Computed values

When a Sb_{Sn} center in Li2SnSe3 (Cc) is calculated with DD-RSH-CAM, the (0/+) CTL above the VBM is 1.74 eV, the (0/+) CTL below the CBM is 1.14 eV, the (-/0) CTL above the VBM is 2.12 eV and the (-/0) CTL below the CBM is 0.76 eV.
When V on Cd's site in brannerite-type CdV2O6 (C2/m) is calculated with r²SCAN with HSE06 band edges (remark: further charges may be stable), the (+/3+) CTL above the VBM is 1.87 eV, the (+/3+) CTL below the CBM is 1.82 eV, the (0/+) CTL above the VBM is 2.67 eV and the (0/+) CTL below the CBM is 1.02 eV.
When the vanadium self-interstitial in scheelite-type YVO4 (I4_1/a) is calculated with r²SCAN with HSE06 band edges, the (4+/5+) CTL above the VBM is 0.77 eV, the (4+/5+) CTL below the CBM is 3.63 eV, the (3+/4+) CTL above the VBM is 1.27 eV, the (3+/4+) CTL below the CBM is 3.13 eV, the (2+/3+) CTL above the VBM is 2.18 eV and the (2+/3+) CTL below the CBM is 2.22 eV.
When a Sn_{In} center in CuInZrSe3 (Cmcm) is calculated with r²SCAN with HSE06 band edges, the (0/+) CTL above the VBM is 0.79 eV and the (0/+) CTL below the CBM is 0.00 eV.
When a Be_{i} center in beta-BeO is calculated with r²SCAN with HSE06 band edges (remark: further charges may be stable), the (+/2+) CTL above the VBM is 6.73 eV, the (+/2+) CTL below the CBM is 2.40 eV, the (0/+) CTL above the VBM is 6.92 eV, the (0/+) CTL below the CBM is 2.22 eV, the (2-/0) CTL above the VBM is 7.84 eV and the (2-/0) CTL below the CBM is 1.30 eV.
We ran HSE06 on Ca on Zr's site next to Si on Zr's site in monoclinic ZrO2 (P21/c) (remark: the host may rearrange around Ca_Zr–Si_Zr(0)) and found that its (2-/0) CTL above the VBM is 1.56 eV and its (2-/0) CTL below the CBM is 3.65 eV.
We ran r²SCAN with HSE06 band edges on a V_{Cu} center in CuHg2InS4 (Pmn2_1) and found that its (-/0) CTL above the VBM is 0.03 eV and its (-/0) CTL below the CBM is 0.69 eV.
When a S_{In} center in In2Se2S (I4_1md) is calculated with DD-RSH-CAM (remark: From another starting structure this defect rearranged the whole cell, so a lower form exists, its energies are upper limits, and its levels may be wrong), the (2+/3+) CTL above the VBM is 0.35 eV, the (2+/3+) CTL below the CBM is 2.74 eV, the (+/2+) CTL above the VBM is 0.41 eV, the (+/2+) CTL below the CBM is 2.68 eV, the (0/+) CTL above the VBM is 1.02 eV and the (0/+) CTL below the CBM is 2.07 eV.
When a Sn_{Sb} center in Ge3Sb2O9 (P6_3/m) is calculated with DD-RSH-CAM, the (0/+) CTL above the VBM is 1.52 eV, the (0/+) CTL below the CBM is 4.32 eV, the (-/0) CTL above the VBM is 2.51 eV and the (-/0) CTL below the CBM is 3.34 eV.
When an Al_{Zr} center in BaZrO3 (I4/mcm) is calculated with HSE06, the (+/2+) CTL above the VBM is 0.36 eV, the (+/2+) CTL below the CBM is 4.34 eV, the (-/+) CTL above the VBM is 0.96 eV and the (-/+) CTL below the CBM is 3.74 eV.
When an Al_{Ti} center in ordered Hf0.5Ti0.5O2 (P2/c) is calculated with HSE06 (remark: further charges may be stable), the (-/+) CTL above the VBM is 0.99 eV and the (-/+) CTL below the CBM is 3.84 eV.
When a Ge_{As} center in Rb2Mg5As4 (Cmcm) (Wyckoff site 8f, x = 0, y = 0.27, z = 0.1) is calculated with HSE06, the (0/+) CTL above the VBM is 0.28 eV, the (0/+) CTL below the CBM is 1.82 eV, the (-/0) CTL above the VBM is 0.80 eV and the (-/0) CTL below the CBM is 1.30 eV.